Simulation summary

AgAu2SiTe4 (I-42m)
functional: r2SCAN+rVV10
450 nm reflectance: 31 %
550 nm reflectance: 28 %
633 nm reflectance: 28 %
650 nm reflectance: 28 %

Ge3La4O2SnY4 (Amm2)
functional: GAM
remark: doubtful: it includes the strain energy of another functional's geometry
heat of formation: -1.05 eV/atom

Cd2HgSe4Zn (P3m1)
functional: PBEsol
lowest zone-center optical phonon frequency (negative if imaginary): 22.02 cm^-1
average κL at room temperature: 1.802 W m⁻¹ K⁻¹
phonon thermal conductivity perpendicular to the c-axis at room temperature: 2.092 W m⁻¹ K⁻¹
c-axis κ_lat at room temperature: 1.221 W m⁻¹ K⁻¹
average lattice thermal conductivity of the isotopically pure crystal at room temperature: 1.820 W m⁻¹ K⁻¹

TiZnIn2 (P4/mmm)
functional: HSE06
mean density of states in a window of roughly ±0.2 eV centred on EF: 0.271 states/eV per atom
Fermi velocity averaged over the Fermi surface: 7.177 10⁵ m/s
polycrystalline shear modulus in the Voigt-Reuss-Hill approximation: 53.31 GPa
Young's modulus (Voigt–Reuss–Hill average): 134.3 GPa
elastic stiffness coefficient c11: 170.4 GPa
elastic stiffness coefficient c12: 51.50 GPa

sodium yttrium oxide (C2/c)
functional: r2SCAN+SOC
spin splitting of the valence band: 0.00 meV
valence-band spin-splitting constant: 0.00 eV Å
spin-orbit-induced spin splitting in the conduction band: 0.00 meV
spin-splitting strength α in the conduction band: 0.00 eV Å

rhombohedral PdCoO2(01-12)/monoclinic HfO2(11-1) interface
functional: r2SCAN+rVV10
remark: this method failed a lab check: work of separation
interfacial work of separation: 1.75 J/m^2

Ca2SnSe3 (P-3m1), (0001) surface, ending in half a plane of Sn over Se, from the bulk band edges
functional: HSE06
valence band maximum below the vacuum level: 4.49 eV

gadolinium vanadate (P4/nbm)
functional: HSE12s
CBM effective mass: 1.03 m_e

Ni3PtTe8 (C2/m)
functional: r2SCAN+rVV10
elastic stiffness C11: 54.3 GPa
elastic stiffness C12: 29.7 GPa
elastic stiffness C13: 30.5 GPa
elastic stiffness C22: 147 GPa
elastic stiffness C23: 46.0 GPa
elastic stiffness C33: 148 GPa

Y3Ir2Si2 (Cmcm)
functional: r2SCAN
remark: metallic, and in good metals electrons carry most of the heat
ratio of bulk modulus to shear modulus: 2.09
longitudinal speed of sound: 4.96 km s⁻¹
transverse speed of sound: 2.68 km s⁻¹
Debye sound velocity vD: 3.00 km s⁻¹
Debye temperature: 329 K
κph,min: 0.78 W m⁻¹ K⁻¹

C5FTi6 (C2/m), neutral C vacancy (V_C) (site 3 of 3), 36-atom cell, from the pure elements
functional: MACE-MPA-0 (machine-learned potential)
formation energy: 1.45 eV

CoNi4Pt3 (P4/mmm)
functional: HSE06
remark: doubtful: it relaxed to a cell whose proportions differ from the given one's by over 8%
heat of formation: -0.27 eV/atom

Pd2SSc6 (P2_1/c)
functional: r2SCAN
magnetic polarization J: 0.094 T
P(EF): 9 %

V2GaC (P63/mmc)
functional: rMS-RPBEl
mean density of states in a window of roughly ±0.2 eV centred on EF: 0.581 states/eV per atom

Ca2Ge3Zn2 (Cmcm)
functional: r2SCAN
L* (CIELAB colour): 76
redness (a*): 0.00
b*: -3
metric chroma C*ab: 3

K3O3Sb (P2_13)
functional: r2SCAN+SOC
spin splitting of the valence band: 2 meV
spin-orbit-induced spin splitting in the conduction band: 23 meV